Computed values

Within DFT (r2SCAN), GaN2Ti in P3m1, trigonal is found to have a cell volume of 842.4 Å³ and a number of formula units Z of 20.
ClKLi2Se in I4mm, tetragonal was studied in DFT (PBEsol), where its unit cell volume equals 226.3 Å³ and its number of atoms in the cell equals 10.
Au2Pt in C2/m, monoclinic was studied in DFT (PBEsol), where its volume of the unit cell (Z = 4) equals 195.5 Å³ and its volume per atom equals 16.29 Å³.
Within BEEF-vdW, PdNiIn2 in Fm-3m is found to have a unit cell volume (Z = 4) of 277.6 Å³ and a volume per atom of 17.35 Å³.